Simulation summary

1. NdPtSb (P63mc): GGA-PBEsol (remark: 4f moments left out) magnetic moment 0.00 μB/atom
2. NbTiC2 (P63/mmc): r²SCAN magnetic moment 0.00 μB/atom
3. SiF2 (Pnma): r²SCAN+rVV10 magnetic moment 0.00 μB/atom
4. RhYP (Pnma): GGA-PBE magnetic moment 0.00 μB/atom
5. InMg2KCl6 (P21/m): HSE06+D3 magnetic moment 0.00 μB/atom
6. PdPS (C2/c): r²SCAN+rVV10 magnetic moment 0.00 μB/atom
7. CaIr3Ge2 (Imma): r²SCAN magnetic moment 0.00 μB/atom
8. Li12CaHg (Fm-3c): r²SCAN magnetic moment 0.00 μB/atom
9. WPo3O9 (R-3): r²SCAN magnetic moment 0.00 μB/atom
10. TaTiScO6 (C2/m): GGA-PBEsol magnetic moment 0.00 μB/atom
11. Hf5Tl2Se8Br6 (P-3): r²SCAN+rVV10 magnetic moment 0.00 μB/atom
12. SnRb2As2 (Ibam): GGA-PBE magnetic moment 0.00 μB/atom
13. MgCaRb3SbO6 (C2): r²SCAN magnetic moment 0.00 μB/atom
14. UCuBa2O6 (I4/m): r²SCAN+rVV10 magnetic moment 0.00 μB/atom
15. Li2ZnCl4 (Fd-3m): r²SCAN magnetic moment 0.00 μB/atom
16. HoOCl (P4/nmm): GGA-PBE (remark: 4f moments left out) magnetic moment 0.00 μB/atom
17. Nb2PtAl (F-43m): r²SCAN magnetic moment 0.22 μB/atom
18. LiNdSb2 (P4/nmm): r²SCAN+rVV10 (remark: 4f moments left out) magnetic moment 0.00 μB/atom
19. ReTm (Pm-3m): r²SCAN (remark: 4f moments left out) magnetic moment 0.60 μB/atom
20. Pd3La2Ge5 (Ibam): r²SCAN magnetic moment 0.00 μB/atom
21. BiLaO2Se (I4mm): HSE06+D3 magnetic moment 0.00 μB/atom
22. ZrSc2BaTe6 (P312): r²SCAN+rVV10 magnetic moment 0.00 μB/atom
23. K2HfB2O6 (R-3m): r²SCAN magnetic moment 0.00 μB/atom
24. Ti3Pt3Al2 (R-3m): r²SCAN magnetic moment 0.32 μB/atom